Computed values

Q: What does r²SCAN give for NaAgInGaTe₄ [I-4]?
A: The volume of the unit cell (16 atoms) is 544.6 Å³.

Q: What does PBE+D3(BJ) give for CuAu-ordered GaAlN2 [P-4m2]?
A: The cell volume is 44.88 Å³, the number of atoms in the cell is 4 and the volume per atom is 11.22 Å³.

Q: What does GGA-PBEsol give for Ge₃Si₄C₅ [P3m1]?
A: The unit-cell volume is 149.6 Å³, the number of formula units Z is 1 and the volume per atom is 12.47 Å³.

Q: What does SevenNet-l3i5 (machine-learned potential) give for Au2AgSn [P-6m2]?
A: The unit cell volume (Z = 1) is 80.00 Å³.

Q: What does r²SCAN give for MoNiAl₄ [I4/mmm]?
A: The conventional cell volume (Z = 2) is 205.3 Å³ and the volume per atom is 17.11 Å³.

Q: What does CHGNet 0.3.0+D3(BJ) (machine-learned potential) give for SO₂ (sulfur(IV) oxide) [P2₁]?
A: The volume of the unit cell is 102.7 Å³ and the number of atoms in the cell is 6.

Q: What does r²SCAN give for Lu5Ni2Bi [I4/mcm]?
A: The cell volume is 737.0 Å³ and the number of formula units Z is 4.

Q: What does GGA-PBEsol give for CsYSe2 [P-3m1]?
A: The unit cell volume is 125.8 Å³ and the number of formula units Z is 1.

Q: What does GGA-PBE give for HfNbC₂ [P4/mmm]?
A: The unit cell volume (Z = 1) is 47.54 Å³.

Q: What does SevenNet-0 (machine-learned potential) give for Cu₆Ag₂Ge [Imm2]?
A: The unit cell volume is 248.5 Å³ and the number of formula units Z is 2.

Task: estimate the GGA-PBEsol result for SrMgIn3 [I-4m2].
Answer: volume of the unit cell 272.3 Å³ and number of atoms in the cell 10

Q: What does r²SCAN give for GdTmAg₂O₄ [P-3m1]?
A: The cell volume is 131.5 Å³ and the number of formula units Z is 1.

Task: estimate the GGA-PBE result for AlCu [P6₃/mmc].
Answer: volume of the conventional unit cell 54.96 Å³ and number of formula units Z 2

Q: What does r2SCAN+U give for Zn₄Fe₄Rh₃TiO₁₆ [P-1]?
A: The volume of the unit cell is 304.4 Å³ and the number of atoms in the cell is 28.

Task: estimate the r²SCAN result for Zn2Co2CuO5 [Amm2].
Answer: unit-cell volume 203.7 Å³, number of atoms in the cell 20 and volume per atom 10.19 Å³

Task: estimate the r²SCAN result for CoSi₂ (cobalt disilicide) [P6/mmm].
Answer: unit-cell volume 36.30 Å³, number of atoms in the cell 3 and volume per atom 12.10 Å³